First-principles data

r2SCAN, harmonic predicts that InNb₆Si in F4₁32, No. 210 has a zero-point energy (ZPE) calculated with r2SCAN of 30.1 meV/atom and a DFT (r2SCAN) vibrational entropy at T = 298 K of 268.8 J/(mol K).

r2SCAN, harmonic predicts that Cu2GeS3 in Imm2 has a zero-point energy (ZPE) calculated with r2SCAN of 38.3 meV/atom and a DFT (r2SCAN) vibrational entropy at T = 298 K of 183.6 J/(mol K). As measured, Cu2GeS3 (Cc) has a standard entropy of 189 J/(mol K) (298 K, EMF).

r2SCAN+rVV10, harmonic predicts that CdBe4Te5 in I-4m2 has a zero-point energy (ZPE) calculated with r2SCAN of 44.6 meV/atom and a DFT (r2SCAN) vibrational entropy at T = 298 K of 308 J/(mol K).